DFT results

Calculations on silicon germanium sodium oxide glass (Si₀.₆₃Ge₀.₂₇Na₀.₁O₁.₈₅) with r²SCAN+rVV10 (remark: a learned potential made the glass) yield a 300 K min. thermal conductivity (Cahill-Pohl) of 0.94 W/m·K, a high-temperature amorphous limit of thermal conductivity (Cahill–Pohl) of 1.0 W/m·K, a speed of sound (longitudinal) of 5.10 km/s and a transverse elastic wave velocity of 3.08 km/s. Calculations on the (10-12) surface of BaCuSb (P63/mmc) (ending in CuSb over 2 Ba) with r²SCAN+rVV10 yield a shift of the outer Sb atoms toward the vacuum, relative to the slab midplane of -0.08 angstrom and a shift of the outer Cu atoms toward the vacuum, relative to the slab midplane of -0.38 angstrom. Calculations on Ag₂ZnGeSeTe₃ (Cm, No. 8) with optB88-vdW yield a density of states N(E) averaged over approximately EF ± 0.2 eV of 0.208 states/eV per atom. Calculations on CaRh₂O₄ (Pnma, No. 62) with DFT-r2SCAN yield an ε_inf of 7.86, a frequency of the lowest-lying optic mode at the zone centre of 97 cm-1 and a maximum phonon frequency ω_max at Γ (with NAC) of 669 cm-1.